Calculated properties

In5PSb4 [R3m] / DFT (PBEsol) / volume 33 Å³/atom
Ca₅ZnO₆ [C2/m, No. 12], p-type carriers / r2SCAN with spin–orbit coupling / S (600 K, doping 1e+18 cm⁻³) 876 μV/K / S (600 K, doping 1e+19 cm⁻³) 678 μV/K / S (600 K, doping 1e+20 cm⁻³) 480 μV/K / S (600 K, doping 1e+21 cm⁻³) 282 μV/K